First-principles data

When Ga2Al3As5 (Imm2) is calculated with PET-MAD-S 1.6 (machine-learned potential), the formation energy is -0.5 eV per atom.
When Ni5CuS8 (F-43m) is calculated with r2SCAN+SOC, the spin magnetisation is 0.06 T.
We ran HSE on LuSb2O4Cl (P4/mmm) and found that its formation energy is -2.1 eV per atom.
We ran r2SCAN+rVV10 on a cubic ZrO2(111)/Sr2PdO3(001) stack and found that its work of separation is 0.99 J/m², its shortest distance across is 2.00 Å and its interface dipole is 2.30 eV.
We ran r²SCAN on ZrRhCuSi2 (I-4m2) and found that its calculated band gap is 0.0 eV.
We ran r2SCAN+SOC on holes in BiSiSe3 (R-3) (remark: The undoped crystal's own electrons and holes change the coefficient by 10 μV/K or more up to 10¹⁸ per cm³ at 600 K and up to 10¹⁹ at 900 K, and the second set's often at heavier doping and lower temperature too. Those values hang on the gap, and on giving electrons and holes the same relaxation time. r2SCAN usually makes a gap too narrow. HSE06 gives these bands a gap of 0.72 eV) and found that its highest power factor over relaxation time (300 K) is 3.3 ×10¹⁰ W/(m K² s), its highest power factor over relaxation time (600 K) is 12 ×10¹⁰ W/(m K² s) and its highest power factor over relaxation time (900 K) is 23 ×10¹⁰ W/(m K² s).
When Hf2Nb2Cu (I4/mmm) is calculated with HISS, the density of states within about 0.2 eV of the Fermi level is 0.709 states/eV per atom.
We ran r2SCAN+D3(BJ) on the (010) surface of BiSeI (Pnma) (6.3 Å film) (remark: doubtful: it includes the strain energy of another functional's geometry) and found that its surface energy is 0.5 J/m².
When CrZnF6 (R-3) is calculated with r2SCAN+U, the mean Bader basin volume (Zn) is 8.4 Å³, the mean Bader basin volume (Cr) is 6.3 Å³ and the mean Bader basin volume (F) is 13.5 Å³.
When C8H6O2N2S4 (P-1) is calculated with r2SCAN+rVV10 shifted to the HSE06 gap, the calculated onset above band gap is 0.06 eV, the onset of direct absorption at 10 per μm is 1.89 eV and the efficiency of an ideal solar cell 0.5 μm thick by direct absorption is 24.8 %.
We ran r²SCAN on La3Ge4Si2 (C2/m) and found that its interband ε2 (3 eV) is 9.9 and its interband ε2 (5 eV) is 7.3.
We ran r2SCAN+SOC on LiGaSe2O6 (I-42d) and found that its valence spin splitting is 3 meV and its conduction spin splitting is 24 meV.